L12 HfIr3 was studied in r²SCAN, where its real part of the dielectric constant at a wavelength of 633 nm equals 3.4 and its ε2 at 633 nm equals 22. Within r²SCAN, Y2Pt3ZnGe4 [P-4m2] is found to have a real part of the dielectric constant at a wavelength of 633 nm of 1.6 and an ε2 at 633 nm of 13. Within r²SCAN, TmAl2 [Fd-3m] is found to have a real part of the dielectric constant at a wavelength of 633 nm of 3.0 and an ε2 at 633 nm of 39. HfZrNiRh [F-43m] was studied in r²SCAN, where its real part of the dielectric constant at a wavelength of 633 nm equals -4.1 and its ε2 at 633 nm equals 8.5. Within r²SCAN, CaCoRuP2 [I-4m2] is found to have a real part of the dielectric constant at a wavelength of 633 nm of 3.5 and an ε2 at 633 nm of 14. CaPdAl9 [P63/mmc] was studied in r²SCAN, where its real part of the dielectric constant at a wavelength of 633 nm equals -15 and its ε2 at 633 nm equals 35. Within r²SCAN, Sc7Rh2S2 [Imm2] is found to have a real part of the dielectric constant at a wavelength of 633 nm of -0.99 and an ε2 at 633 nm of 12. Within r²SCAN, Ba2MgSn3 [Cm] is found to have a real part of the dielectric constant at a wavelength of 633 nm of 8.3 and an ε2 at 633 nm of 16. Nb5Rh6Pd [Immm] was studied in r²SCAN, where its real part of the dielectric constant at a wavelength of 633 nm equals -1.7 and its ε2 at 633 nm equals 33. Within r²SCAN, Sr2AlSi [P21/m] is found to have a real part of the dielectric constant at a wavelength of 633 nm of 4.2 and an ε2 at 633 nm of 14. Within r²SCAN, La3CuZn2 [P4/mmm] is found to have a real part of the dielectric constant at a wavelength of 633 nm of -4.2 and an ε2 at 633 nm of 21. CaMg4In5 [P4/mmm] was studied in r²SCAN, where its real part of the dielectric constant at a wavelength of 633 nm equals -17 and its ε2 at 633 nm equals 16. ThZnGe2 [I4/mmm] was studied in r²SCAN, where its real part of the dielectric constant at a wavelength of 633 nm equals 12 and its ε2 at 633 nm equals 19. Within r²SCAN, Mg2ZrNi [P4mm] is found to have a real part of the dielectric constant at a wavelength of 633 nm of 1.2 and an ε2 at 633 nm of 15. YMg6Zr [P-6m2] was studied in r²SCAN, where its real part of the dielectric constant at a wavelength of 633 nm equals -6.4 and its ε2 at 633 nm equals 21. Y3Ir [Pnma] was studied in r²SCAN, where its real part of the dielectric constant at a wavelength of 633 nm equals -1.7 and its ε2 at 633 nm equals 16. Within r²SCAN, BaCaMgIn [F-43m] is found to have a real part of the dielectric constant at a wavelength of 633 nm of -5.0 and an ε2 at 633 nm of 18. Within r²SCAN, Cu7P [Fm-3m] is found to have a real part of the dielectric constant at a wavelength of 633 nm of -16 and an ε2 at 633 nm of 13. Ca3Mg4Pd4 [Immm] was studied in r²SCAN, where its real part of the dielectric constant at a wavelength of 633 nm equals -12 and its ε2 at 633 nm equals 10. Within r²SCAN, YNi2Sn [Fm-3m] is found to have a real part of the dielectric constant at a wavelength of 633 nm of -4.7 and an ε2 at 633 nm of 16. Within r²SCAN, Nb2WMn [Fm-3m] is found to have a real part of the dielectric constant at a wavelength of 633 nm of -10 and an ε2 at 633 nm of 34. Co3PdSe8 [C2/m] was studied in r2SCAN+rVV10, where its real part of the dielectric constant at a wavelength of 633 nm equals 0.72 and its ε2 at 633 nm equals 18. Within r²SCAN, Sc3Sn [P63/mmc] is found to have a real part of the dielectric constant at a wavelength of 633 nm of 4.1 and an ε2 at 633 nm of 20. La2Pd4Ga5 [Fmmm] was studied in r²SCAN, where its real part of the dielectric constant at a wavelength of 633 nm equals -2.8 and its ε2 at 633 nm equals 17.